DFT (r2SCAN) run on SrNb2Si4O14 in Pc, no. 7 finished: volume = 14.3 Å^3/atom
r2SCAN+U+rVV10 shifted to the HSE06 gap run on Ca3VCl8 in R-3m, no. 166 finished: ordinary-ray index of refraction at a wavelength of 589 nm = 1.74, RI at 589 nm (along c) = 1.70
DFT (r2SCAN) run on WAlSi in P3212, no. 153 finished: magnetization M = 0.00 μ_B/atom
r2SCAN with spin–orbit coupling run on BaY2O4 in Cmcm, holes finished: Seebeck coefficient at room temperature and a carrier concentration of 1e+18 cm⁻³ = 756 uV/K, Seebeck coefficient at room temperature and a carrier concentration of 1e+19 cm⁻³ = 558 uV/K, Seebeck coefficient at room temperature and a carrier concentration of 1e+20 cm⁻³ = 361 uV/K, Seebeck coefficient at room temperature and a carrier concentration of 1e+21 cm⁻³ = 178 uV/K
PET-MAD-S 1.6 (machine-learned potential) run on LiAgSe in P63/mmc, no. 194 finished: lowest optical phonon frequency at Γ (imaginary shown as negative) = -79.36 cm-1
DFT (r2SCAN) run on Ag6ZnAl5 in C2/m finished: shortest Ag–Al bond length = 2.78 Å, shortest Ag–Zn bond length = 2.80 Å
r2SCAN+U run on K5Np2F12 in P-1, no. 2 finished: E_form = -3.50 eV atom⁻¹
r2SCAN+rVV10 run on Cu2HgGeTe2Se2 in Fmm2, no. 42 finished: calculated bandgap = 0.00 eV
r2SCAN with spin–orbit coupling run on Ag(C4H4N2)(NO2) in C2/c, holes finished: Seebeck coefficient at 600 K and a carrier concentration of 1e+18 cm⁻³ = 734 uV/K, Seebeck coefficient at 600 K and a carrier concentration of 1e+19 cm⁻³ = 535 uV/K, Seebeck coefficient at 600 K and a carrier concentration of 1e+20 cm⁻³ = 338 uV/K, Seebeck coefficient at 600 K and a carrier concentration of 1e+21 cm⁻³ = 150 uV/K
DFT (r2SCAN) run on monoclinic HfO2 in P21/c, no. 14, Ba_Hf-Sr_Hf (remark: the host may rearrange around Ba_Hf(0)) finished: binding energy Eb for Ba_Hf^× + Sr_Hf′′ ⇌ (Ba_Hf-Sr_Hf)′′ (positive if bound) = 0.83 eV
HISS run on TiNb3C2N2 in I4/mmm, (100) surface, 10.9 Å film finished: density of states within about 0.2 eV of the Fermi energy = 0.303 states/eV per atom
r2SCAN+rVV10 run on CuTeSCl in P21/c, no. 14 finished: n(S 3p) per atom summed over filled states = 4.4, sulfur 3p band centre (filled states only, valence band top at zero) = -3.91 eV, n(Cl 3p) per atom summed over filled states = 5.6, chlorine 3p band centre (filled states only, valence band top at zero) = -3.53 eV
hybrid DFT (HSE06) run on tetragonal Nb5Ge3, +0.5% (100) biaxial strain finished: density of states within about 0.4 eV of the Fermi energy = 0.349 states/eV per atom, energy relative to the unstrained structure = 1.069 meV atom⁻¹, half-trace of the in-plane stress tensor (compression negative) = 2.049 GPa
DFT (r2SCAN) run on body-centered cubic Au(110) surface, top layer Au, then Au finished: Au surface-atom displacement along the outward normal, referenced to the slab center = -0.03 Å
r2SCAN+rVV10 run on Imm2 Cu2SnTe3(010) on I-42m Cu2CdGeTe4(103), fit 2 (remark: this method failed a lab check: work of separation) finished: separation work = 0.392 J m-2
r2SCAN+rVV10 with HSE06 band edges run on CaAg(010) (Cmcm)/BaSi2O5(100) (Pnma) Schottky contact (remark: this method failed a lab check: a barrier's change between two metals on one substrate) finished: Schottky barrier height for electrons = 0.60 eV, Schottky barrier height for holes = 6.08 eV
DFT (r2SCAN) run on BaRuRhAs2 in I-4m2, no. 119 finished: ρ × λ (worst axis) = 40.1 ×10⁻¹⁶ Ω m²
DFT (r2SCAN) run on PbTm2S4 in Pnma, no. 62 finished: vibrational free energy at 50 K = 29 meV atom⁻¹, vibrational free energy at 100 K = 24 meV atom⁻¹, vibrational free energy at 200 K = 1 meV atom⁻¹, vibrational free energy at 298 K = -32 meV atom⁻¹, vibrational free energy at 600 K = -177 meV atom⁻¹, vibrational free energy at 1000 K = -429 meV atom⁻¹
DFT (r2SCAN) run on BaVAs2O8 in C2/m, at 15 GPa finished: largest single-site spin moment (m_max) = 0.977 μ_B
DFT (r2SCAN) run on Nb3Co4B7 in Cmcm, no. 63 finished: n(Nb 4d) per atom summed over filled states = 4.1, barycentre of the filled part of the Nb 4d band referenced to the Fermi energy = -3.75 eV, n(Co 3d) per atom summed over filled states = 7.8, barycentre of the filled part of the Co 3d band referenced to the Fermi energy = -2.40 eV, n(B 2p) per atom summed over filled states = 2.6, barycentre of the filled part of the B 2p band referenced to the Fermi energy = -5.08 eV
r2SCAN+rVV10 shifted to the HSE06 gap run on NaTl2US4 in P2/m, no. 10 finished: calculated absorption edge offset above Eg = 0.39 eV, direct absorption edge (α = 10 μm⁻¹) = 2.91 eV, direct-transition absorption coefficient α(589 nm) = 1.0 per μm, ideal PCE at 0.5 μm absorber thickness (direct transitions only) = 18.0 %
DFT (r2SCAN) run on ordered Zr0.5Ti0.5Sb0.5As0.5 in P-6m2, no. 187 finished: E_form = -0.99 eV atom⁻¹
DFT (r2SCAN) run on KSnPS4 in P21/c, no. 14 finished: K phonon band center = 85 cm-1, Sn phonon band center = 84 cm-1, P phonon band center = 403 cm-1, S phonon band center = 224 cm-1
SG4 run on ordered Mg0.5Hg0.5S in C2/m, no. 12 (remark: without LO-TO splitting) finished: highest optical phonon frequency at Γ = 352 cm-1